Calculated properties

DFT (r2SCAN) predicts that Ta on Ga's site in amorphous Ga2O3 (mean over sites) (remark: the same calculation in HSE06 failed its lab check; a learned potential made the glass) has a (2+/0) thermodynamic transition level above the valence band edge of 2.92 eV.
hybrid DFT (HSE06) predicts that MnSnO<sub>4</sub> in Cmmm has a calculated direct band gap of 2.81 eV and a bandgap calculated with spin–orbit coupling (SOC) of 2.35 eV.
optB86b-vdW gives Sr<sub>3</sub>SnSe in Pm-3m a v<sub>L</sub> (polycrystal) of 3.743 km/s, a transverse acoustic velocity v<sub>T</sub> in polycrystalline form of 2.193 km/s and a θ<sub>D</sub> from elastic constants of 214.6 K.
hybrid DFT (HSE06) predicts that Zr<sub>3</sub>SnO<sub>8</sub>(001) surface in I-42m (top layer 2 O, then 2 Zr, from the bulk band edges) has a surface electron affinity χ of 3.4 eV.
HSE06 + spin-orbit coupling predicts that mobile electrons in rock-salt strontium oxide has a S (600 K, doping 1e+18 cm⁻³) of -604 uV/K, a S (600 K, doping 1e+19 cm⁻³) of -407 uV/K, a S (600 K, doping 1e+20 cm⁻³) of -216 uV/K and a S (600 K, doping 1e+21 cm⁻³) of -70 uV/K.
hybrid DFT (HSE06) gives the Sb 3d5/2 core level of wurtzite-derived Mg2SbN3 in Cmc21 a core-level binding energy referenced to the VBM of 525.27 eV.
r2SCAN+rVV10 gives Zn2MnTe3 in Cc (remark: without LO-TO splitting) a highest Γ-point phonon frequency of 199 cm^-1.
DFT (r2SCAN) gives Mg<sub>3</sub>ZrAu<sub>4</sub> in Im-3m an enthalpy of formation of -0.5 eV/atom.